[PBEsol+DMFT] CGaV2 MAX phase: electronic specific heat coefficient Cel/T = 6.760 mJ/(mol K²)
[PBEsol+DMFT] HfNbNi (Ima2): electronic specific heat coefficient Cel/T = 8.232 mJ/(mol K²)
[PBEsol+DMFT] W2HfVN4 (R3m): electronic specific heat coefficient Cel/T = 15.376 mJ/(mol K²)
[PBEsol+DMFT] O6Ru2Sr (P-31m): electronic specific heat coefficient Cel/T = 9.558 mJ/(mol K²)
[PBEsol+DMFT] C2Fe3Ho (P6/mmm): electronic specific heat coefficient Cel/T = 24.042 mJ/(mol K²)
[PBEsol+DMFT] NiPt4 (I4/m): electronic specific heat coefficient Cel/T = 26.650 mJ/(mol K²)
[PBEsol+DMFT] Zr2NiSi2 (P4/mbm): electronic specific heat coefficient Cel/T = 6.445 mJ/(mol K²)
[PBEsol+DMFT] WTiSe4 (Cmmm): electronic specific heat coefficient Cel/T = 12.126 mJ/(mol K²)
[PBEsol+DMFT] NiAs-type NbS, P = 7.5 GPa: electronic specific heat coefficient Cel/T = 3.494 mJ/(mol K²)
[PBEsol+DMFT] ZrWCoSi2 (I-4m2), -1.5% biaxial strain in the (110) plane: electronic specific heat coefficient Cel/T = 21.355 mJ/(mol K²)
[PBEsol+DMFT] As2Co2Zr(1 0 0) surface (P4/nmm), 5.9 Å slab: electronic specific heat coefficient Cel/T = 20.650 mJ/(mol K²)
[PBEsol+DMFT] Br6InTi (R-3): electronic specific heat coefficient Cel/T = 14.472 mJ/(mol K²)